DFT results

Ga1 In1 Se3 Te1 Zn1 in P1 (under uniaxial strain of +2.4% in the [100] direction) was studied in DFT-PBEsol, where its electron effective mass equals 0.12 electron masses.